DFT results

With r2SCAN, we obtain for ZnPd₃ in Pm3̄m, No. 221 an energy above hull of 47 meV/atom, a cohesive energy of 3.76 eV/atom, a states at Fermi level of 1.00 per eV per atom, an unenhanced Sommerfeld coefficient of 9.44 mJ/(mol K²) and a density of 11 g/cm³.

With r2SCAN, we obtain for Ga₂Mg₃Ca₂ in C2/m, No. 12 an energy above hull of 37 meV/atom, a cohesive energy of 2.44 eV/atom, a states at Fermi level of 0.51 per eV per atom, an unenhanced Sommerfeld coefficient of 8.47 mJ/(mol K²) and a density of 2.84 g/cm³.

Calculations on Ir₂Mg₃La in C2/m, No. 12 with r2SCAN yield an energy above hull of 62 meV/atom, a cohesive energy of 4.34 eV/atom, a states at Fermi level of 0.37 per eV per atom, an unenhanced Sommerfeld coefficient of 5.28 mJ/(mol K²), a density of 7.95 g/cm³ and a formation energy with spin-orbit coupling of -0.433 eV/atom.

With r2SCAN, we obtain for Al₂Co₇La₃ in R3̄m, No. 166 an energy above hull of 137 meV/atom, a cohesive energy of 4.42 eV/atom, a states at Fermi level of 0.54 per eV per atom, an unenhanced Sommerfeld coefficient of 15.4 mJ/(mol K²) and a density of 7.49 g/cm³.

Calculations on In₂AuPd₂ in Cmc2₁, No. 36 with r2SCAN yield an energy above hull of 30 meV/atom, a cohesive energy of 3.73 eV/atom, a states at Fermi level of 0.32 per eV per atom, an unenhanced Sommerfeld coefficient of 3.75 mJ/(mol K²), a density of 11.75 g/cm³ and a formation energy with spin-orbit coupling of -0.449 eV/atom.

Calculations on IrRhB in P2₁/m, No. 11 with r2SCAN yield an energy above hull of 17 meV/atom, a cohesive energy of 6.53 eV/atom, a states at Fermi level of 0.57 per eV per atom, an unenhanced Sommerfeld coefficient of 4.02 mJ/(mol K²), a density of 14.35 g/cm³ and a formation energy with spin-orbit coupling of -0.265 eV/atom.

With r2SCAN, we obtain for SrRu4Sb12 in Im-3 an energy above hull of 0.0 meV/atom, a cohesive energy of 3.75 eV/atom, a states at Fermi level of 0.43 per eV per atom, an unenhanced Sommerfeld coefficient of 17.3 mJ/(mol K²), a density of 7.92 g/cm³ and a formation energy with spin-orbit coupling of -0.360 eV/atom. In experiments on it, the Sommerfeld coefficient is 11 mJ/(mol K²) (filled skutterudite, C/T extrapolated to 0 K).

With r2SCAN, we obtain for Al₇Zn₂ in P3̄1m, No. 162 an energy above hull of 27 meV/atom, a cohesive energy of 3.09 eV/atom, a states at Fermi level of 0.35 per eV per atom, an unenhanced Sommerfeld coefficient of 7.47 mJ/(mol K²) and a density of 3.76 g/cm³.

Calculations on Cu₄ScCa in F4̄3m, No. 216 with r2SCAN yield an energy above hull of 97 meV/atom, a cohesive energy of 3.70 eV/atom, a states at Fermi level of 0.59 per eV per atom, an unenhanced Sommerfeld coefficient of 8.28 mJ/(mol K²) and a density of 5.93 g/cm³.

With r2SCAN, we obtain for ZnRhLa₂ in P2/m, No. 10 an energy above hull of 73 meV/atom, a cohesive energy of 4.21 eV/atom, a states at Fermi level of 0.65 per eV per atom, an unenhanced Sommerfeld coefficient of 6.12 mJ/(mol K²) and a density of 7.39 g/cm³.

Calculations on InAg₂EuS₄ in I4̄2m, No. 121 with r2SCAN yield an energy above hull of 40 meV/atom, a cohesive energy of 3.68 eV/atom, a states at Fermi level of 0.78 per eV per atom, an unenhanced Sommerfeld coefficient of 14.72 mJ/(mol K²) and a density of 5.63 g/cm³.

Calculations on HfZrBiAs in P63mc with r2SCAN yield an energy above hull of 0.0 meV/atom, a cohesive energy of 5.15 eV/atom, a states at Fermi level of 0.26 per eV per atom, an unenhanced Sommerfeld coefficient of 2.44 mJ/(mol K²), a density of 10.09 g/cm³ and a formation energy with spin-orbit coupling of -0.841 eV/atom.

With r2SCAN+U, we obtain for Fe₇CoSr₇BaO₂₄ in R3m, No. 160 an energy above hull of 23 meV/atom, a states at Fermi level of 0.12 per eV per atom, an unenhanced Sommerfeld coefficient of 11.6 mJ/(mol K²) and a density of 5.72 g/cm³.

Calculations on Zn₆CuNi in I4/mmm, No. 139 with r2SCAN yield an energy above hull of 69 meV/atom, a cohesive energy of 2.27 eV/atom, a states at Fermi level of 0.22 per eV per atom, an unenhanced Sommerfeld coefficient of 4.16 mJ/(mol K²) and a density of 8.23 g/cm³.

Calculations on YPt6In in P4/mmm with r2SCAN yield an energy above hull of 0.0 meV/atom, a cohesive energy of 5.83 eV/atom, a states at Fermi level of 0.73 per eV per atom, an unenhanced Sommerfeld coefficient of 13.76 mJ/(mol K²), a density of 17.09 g/cm³ and a formation energy with spin-orbit coupling of -0.709 eV/atom.

With r2SCAN, we obtain for Ni₁₄MoV in P4/mmm, No. 123 an energy above hull of 33 meV/atom, a cohesive energy of 4.75 eV/atom, a states at Fermi level of 0.97 per eV per atom, an unenhanced Sommerfeld coefficient of 36.5 mJ/(mol K²) and a density of 9.25 g/cm³.

Calculations on Ru3Rh13 in Amm2 with r2SCAN yield an energy above hull of 19 meV/atom, a cohesive energy of 5.59 eV/atom, a states at Fermi level of 1.14 per eV per atom, an unenhanced Sommerfeld coefficient of 42.9 mJ/(mol K²) and a density of 12.46 g/cm³.

Calculations on Au₂AgMn in I4̄m2, No. 119 with r2SCAN yield an energy above hull of 48 meV/atom, a cohesive energy of 3.42 eV/atom, a states at Fermi level of 0.31 per eV per atom, an unenhanced Sommerfeld coefficient of 2.92 mJ/(mol K²), a density of 13.66 g/cm³ and a formation energy with spin-orbit coupling of -0.191 eV/atom.

With r2SCAN, we obtain for Cd₄Pd₁₃La₆ in Im3̄m, No. 229 an energy above hull of 0.0 meV/atom, a cohesive energy of 4.32 eV/atom, a states at Fermi level of 0.32 per eV per atom, an unenhanced Sommerfeld coefficient of 17.5 mJ/(mol K²) and a density of 9.14 g/cm³.

Calculations on HfGe₂ in Fddd, No. 70 with r2SCAN yield an energy above hull of 48 meV/atom, a cohesive energy of 5.14 eV/atom, a states at Fermi level of 0.32 per eV per atom, an unenhanced Sommerfeld coefficient of 2.22 mJ/(mol K²), a density of 10.19 g/cm³ and a formation energy with spin-orbit coupling of -0.431 eV/atom.

With r2SCAN, we obtain for Tl2PaW3O12 in R-3m an energy above hull of 52 meV/atom, a cohesive energy of 6.17 eV/atom, a states at Fermi level of 0.27 per eV per atom, an unenhanced Sommerfeld coefficient of 11.3 mJ/(mol K²), a density of 7.77 g/cm³ and a formation energy with spin-orbit coupling of -2.344 eV/atom.

Calculations on FeCr₈V₂ in C2/m, No. 12 with r2SCAN yield an energy above hull of 97 meV/atom, a cohesive energy of 3.74 eV/atom, a states at Fermi level of 0.47 per eV per atom, an unenhanced Sommerfeld coefficient of 12.2 mJ/(mol K²) and a density of 6.75 g/cm³.

With r2SCAN, we obtain for Ag₂SrGe₂ in I4/mmm, No. 139 an energy above hull of 0.0 meV/atom, a cohesive energy of 3.42 eV/atom, a states at Fermi level of 0.29 per eV per atom, an unenhanced Sommerfeld coefficient of 3.40 mJ/(mol K²) and a density of 6.93 g/cm³.

Calculations on AlInCu₂Ni₂Zr₂ in P4̄m2, No. 115 with r2SCAN yield an energy above hull of 11 meV/atom, a cohesive energy of 4.76 eV/atom, a states at Fermi level of 0.41 per eV per atom, an unenhanced Sommerfeld coefficient of 7.68 mJ/(mol K²) and a density of 7.80 g/cm³.